formula	symmetry	functional	remark	lattice thermal conductivity along the c axis at 300 K [W/(m K)]
Zn2SSe	P-4m2	GGA-PBEsol	doubtful: two programs disagree under PBEsol	17.07